Calculated properties

According to r2SCAN, Mg$_2$GeSiN$_4$ (Pmn2$_1$, #31) has a volume of the conventional unit cell of 177.8 Å³, a number of formula units Z of 2 and a volume per atom of 11.11 Å³.
According to PBEsol, MgGa4O7 (C2/c) has a unit cell volume (48 atoms) of 591.6 Å³ and a volume per atom of 12.32 Å³.
At the r2SCAN+U level, V$_2$Si$_4$O$_{11}$ (P$\bar{1}$, #2) shows a unit cell volume of 392.0 Å³ and a number of atoms in the cell of 34.
According to r2SCAN+D3(BJ)+SOC, hafnium disulphide (R$\bar{3}$m, #166) has a unit-cell volume (hexagonal axes, 9 atoms) of 205.4 Å³.
At the MACE-MPA-0 (machine-learned potential) level, FeCoSi4 (R-3m) shows a unit cell volume (hexagonal axes, 18 atoms) of 233.9 Å³ and a volume per atom of 13.00 Å³.
At the r2SCAN level, TcCoAl (I4mm, #107) shows a conventional cell volume of 75.90 Å³ and a number of formula units Z of 2.
According to PBE, VO2 (Pnma) has a conventional cell volume (Z = 4) of 191.4 Å³ and a volume per atom of 15.95 Å³.
According to PBEsol, NaLi2MoO4 (I-42m) has a unit cell volume (Z = 2) of 185.0 Å³.
According to PBEsol+D3, KLiZnO2 (P3m1) has a unit cell volume of 61.07 Å³ and a number of atoms in the cell of 5.
According to PBEsol, Ta$_2$Hf$_3$Si (P6$_3$/mmc, #194) has a conventional cell volume of 234.1 Å³ and a number of formula units Z of 2.
According to MACE-MPA-0 (machine-learned potential), Ti2NBr (P-6m2) has a conventional cell volume of 55.49 Å³ and a number of atoms in the cell of 4.
According to PBEsol, InGa3Al2Sb6 (Cm) has a conventional cell volume (Z = 2) of 714.4 Å³ and a volume per atom of 29.77 Å³.
At the MACE-MPA-0+D3(BJ) (machine-learned potential) level, GaAlSb$_2$ (P3m1, #156) shows a volume of the conventional unit cell of 115.2 Å³ and a number of atoms in the cell of 4.
At the r2SCAN level, Y$_6$Bi$_{17}$MoO$_{36}$ (P1, #1) shows a unit cell volume of 1035 Å³ and a number of atoms in the cell of 60.
According to r2SCAN, In$_2$AlAs$_3$ (C2, #5) has a cell volume of 634.3 Å³ and a number of formula units Z of 4.
At the MACE-MPA-0 (machine-learned potential) level, Sr4Hf3O10 (I4/mmm) shows a cell volume V of 501.2 Å³ and a number of formula units Z of 2.
According to r2SCAN+rVV10, BGGSe (P1, #1) has a volume of the unit cell (Z = 1) of 265.3 Å³ and a volume per atom of 26.53 Å³.
At the Stillinger-Weber (force field) level, Cd$_5$ZnS$_4$Se$_2$ (Pmm2, #25) shows a conventional cell volume (12 atoms) of 298.7 Å³.
According to r2SCAN, Ba$_2$NiMnO$_6$ (R$\bar{3}$m, #166) has a volume of the conventional unit cell (hexagonal axes) of 758.4 Å³, a number of atoms in the cell of 60 and a volume per atom of 12.64 Å³.
At the r2SCAN level, NbRuAl (Cmcm) shows a conventional cell volume (12 atoms) of 189.3 Å³.
According to r2SCAN+rVV10, LiAg$_5$I$_6$ (P3m1, #156) has a conventional cell volume (Z = 1) of 384.1 Å³.
At the PBEsol level, ZnCoB (P4/nmm) shows a unit-cell volume (6 atoms) of 60.28 Å³.
At the r2SCAN level, MnFe$_2$PtB$_2$ (I4$_1$md, #109) shows a unit cell volume of 249.8 Å³, a number of atoms in the cell of 24 and a volume per atom of 10.41 Å³.
According to r2SCAN, FePd$_2$Au$_2$ (I4/mmm, #139) has a volume of the unit cell of 155.8 Å³, a number of atoms in the cell of 10 and a volume per atom of 15.58 Å³.
According to r2SCAN+D4, Hg$_3$F$_2$ (Pa$\bar{3}$, #205) has a cell volume V (Z = 4) of 450.4 Å³.
At the r2SCAN level, MgMn$_6$Sn$_4$Si$_2$ (P6/mmm, #191) shows a volume of the conventional unit cell of 220.6 Å³ and a number of formula units Z of 1.
According to TPSS, BaPb3S4 (Cmmm) has a unit cell volume (16 atoms) of 451.1 Å³ and a volume per atom of 28.19 Å³.
At the r2SCAN level, NpTc$_2$ (I4$_1$/amd, #141) shows a volume of the conventional unit cell (Z = 4) of 217.2 Å³.
According to GFN1-xTB (tight binding), zinc-blende cuprous bromide has a volume of the conventional unit cell (Z = 4) of 196.0 Å³.
At the r2SCAN+U level, Cu$_2$Nb$_4$O$_{11}$ (C2/c, #15) shows a cell volume V of 839.1 Å³ and a number of atoms in the cell of 68.
At the PBE+D3 level, SbSeI (Pnma) shows a unit cell volume of 369.5 Å³, a number of atoms in the cell of 12 and a volume per atom of 30.79 Å³.
According to r2SCAN, Ba$_2$Au$_5$Sb$_3$ (P$\bar{4}$m2, #115) has a unit cell volume of 273.8 Å³ and a number of atoms in the cell of 10.